Crystal & Space group & Method & Result \\
\hline
In$_{16}$Sn$_{16}$O$_{55}$Se & Cmm2 & r2SCAN meta-GGA & volume of the unit cell (Z = 2) 2191 Å³ \\
Ag & Fm-3m & r²SCAN+rVV10 & cell volume (4 atoms) 68.03 Å³ \\
Hf$_{6}$NiGa$_{2}$ & P$\bar{6}$2m & DFT (PBEsol) & cell volume (Z = 1) 168.1 Å³ \\
CaAu$_{5}$ & F$\bar{4}$3m & HSE06 hybrid DFT & conventional cell volume (24 atoms) 477.4 Å³ \\
MgV2Co3Sb3 & Imm2 & r2SCAN meta-GGA & cell volume (18 atoms) 295.2 Å³ \\
tungsten(VI) oxide (WO$_{3}$) & Fd$\bar{3}$m & r2SCAN meta-GGA & volume of the unit cell 1076 Å³; number of atoms in the cell 64 \\
molybdenum dioxide (MoO$_{2}$) & I4$_{1}$/amd & r²SCAN+U & cell volume (Z = 4) 155.4 Å³ \\
ZrGa$_{2}$Ge & P4/mmm & MS-B86bl & unit cell volume 69.99 Å³; number of atoms in the cell 4; volume per atom 17.50 Å³ \\
Ba2TiNbO6 & P4/mmm & MACE-MPA-0 (machine-learned potential) & unit-cell volume (Z = 1) 137.9 Å³ \\
RbLa$_{9}$Ir$_{4}$O$_{24}$ & I4/m & r2SCAN meta-GGA & unit-cell volume 1073 Å³; number of formula units Z 2; volume per atom 14.12 Å³ \\
LaCu$_{3}$Si & P4mm & vdW-DF3-opt1 & volume of the unit cell 84.10 Å³; number of atoms in the cell 5 \\
Ti$_{2}$MnIr$_{2}$PdIn$_{2}$ & P$\bar{4}$m2 & PET-OMat-S (machine-learned potential) & unit cell volume (Z = 1) 126.5 Å³ \\